Calculated properties

According to r²SCAN+rVV10 with HSE06 band edges, Im-3m Ta(110) on P-31m Li2ZrF6(10-10) (remark: this method failed a lab check: a barrier's change between two metals on one substrate) has an electron barrier of 1.35 eV and a hole barrier of 7.63 eV. According to r²SCAN+rVV10 with HSE06 band edges, the tetragonal TiAlN2 (001) [rock salt (100)]/tetragonal BaTiO3 (100) interface (remark: this method failed a lab check: a barrier's change between two metals on one substrate) has an electron barrier of 0.660 eV and a hole barrier of 2.62 eV. At the r²SCAN+rVV10 with HSE06 band edges level, the hexagonal ScB2 (0001)/monoclinic ZrO2 (110) interface (remark: this method failed a lab check: a barrier's change between two metals on one substrate) shows an electron barrier of 0.664 eV and a hole barrier of 4.54 eV. At the r²SCAN+rVV10 with HSE06 band edges level, the tetragonal Fe2B (001)/tetragonal ZrGeO4 (001) interface (remark: this method failed a lab check: a barrier's change between two metals on one substrate) shows an electron barrier of 1.94 eV and a hole barrier of 3.88 eV. According to r²SCAN+rVV10 with HSE06 band edges, the hexagonal YSi2 (10-10)/cubic SrTiO3 (100) interface (remark: this method failed a lab check: a barrier's change between two metals on one substrate) has an electron barrier of 0.400 eV and a hole barrier of 2.94 eV. According to r²SCAN with HSE06 band edges, the W–Ge (111) interface has an electron barrier of 0.576 eV and a hole barrier of 0.0768 eV. In experiments on W on Ge, the Schottky barrier for electrons is 0.48 eV (300 K, n-type; average where reported values spread). According to r²SCAN with HSE06 band edges, the Ti–ZnS (110) interface (remark: this method failed a lab check: a barrier's change between two contacts on one III–V crystal; this method failed a lab check: a barrier's change between two nitrides or other such compounds on Si or Ge) has an electron barrier of 0.61 eV and a hole barrier of 2.75 eV. When Ti on ZnS is measured, the Schottky barrier for electrons is 1.1 eV (300 K). According to r²SCAN with HSE06 band edges, NbNi3 on GaSb(110) (remark: this method failed its lab check) has an electron barrier of 0.26 eV and a hole barrier of 0.28 eV. At the r²SCAN+rVV10 with HSE06 band edges level, the orthorhombic ZrGe (110)/tetragonal CuBSe2 (101) interface (remark: this method failed a lab check: a barrier's change between two metals on one substrate) shows an electron barrier of 1.22 eV and a hole barrier of 1.13 eV. According to r²SCAN+rVV10 with HSE06 band edges, the cubic Al (111)/trigonal CaCd2P2 (0001) interface (remark: this method failed a lab check: a barrier's change between two metals on one substrate) has an electron barrier of 1.23 eV and a hole barrier of 0.384 eV. According to r²SCAN+rVV10 with HSE06 band edges, monolayer antimonene on Mg(0001) (remark: this method failed a lab check: a barrier's change between two contacts, against spectra) has an electron barrier of 0.684 eV and a hole barrier of 0.785 eV. At the r²SCAN with HSE06 band edges level, NbGa3 on InGaP2(001) (remark: this method failed its lab check) shows an electron barrier of 0.79 eV and a hole barrier of 0.94 eV. According to r²SCAN+rVV10 with HSE06 band edges, the orthorhombic AuSn4 (001)/monoclinic PbTi3O7 (001) interface (remark: this method failed a lab check: a barrier's change between two metals on one substrate) has an electron barrier of 0.521 eV and a hole barrier of 2.77 eV. According to r²SCAN with hybrid band edges, the amorphous P0.8La0.2O2.3/GaN heterojunction (remark: a learned potential made the glass; this method failed a lab check: barrier for electrons) has an electron barrier of 4.563 eV. At the r²SCAN with HSE06 band edges level, Er on 3C-SiC(001) (remark: this method failed its lab check; 4f levels left out) shows an electron barrier of 0.37 eV and a hole barrier of 1.85 eV. Experiment gives Er on SiC (6H) a Schottky barrier for electrons of 1.2 eV (single crystal, (0001) face, 298 K, n-type, Si-face, XPS). At the r²SCAN with HSE06 band edges level, the OsO2–GaN (000-1) interface (remark: this method failed its lab check) shows an electron barrier of 0.93 eV and a hole barrier of 2.22 eV.